According to DFT (r2SCAN), NiMn₃Nb₂ (space group P6₃/mmc) has a log moment slope with log volume of 1.65 and a hydrostatic bulk modulus of 132 GPa.
According to DFT (r2SCAN), Ti3NbCo2 (space group P4/mmm) has a log moment slope with log volume of 1.81 and a hydrostatic bulk modulus of 152 GPa.
According to DFT (r2SCAN), Co₂Mn (space group Cmcm) has a log moment slope with log volume of 0.46 and a hydrostatic bulk modulus of 173 GPa.
At the DFT (r2SCAN) level, Fe₂Pr₂Si₂C (space group C2/m) (remark: 4f moments left out) shows a log moment slope with log volume of 1.62 and a hydrostatic bulk modulus of 83.7 GPa.
At the DFT (r2SCAN) level, Co₆ZrSc₅ (space group Cmmm) shows a log moment slope with log volume of 2.01 and a hydrostatic bulk modulus of 107 GPa.
At the DFT (r2SCAN) level, NiAs-type TiSb (space group P63/mmc) shows a log moment slope with log volume of 6.58 and a hydrostatic bulk modulus of 94.2 GPa.
According to DFT (r2SCAN), VCrMnSe₄ (space group Cm) has a log moment slope with log volume of 0.30 and a hydrostatic bulk modulus of 70.0 GPa.
According to DFT (r2SCAN), GaFe₆Mn (space group P6̄m2) has a log moment slope with log volume of 0.84 and a hydrostatic bulk modulus of 137 GPa.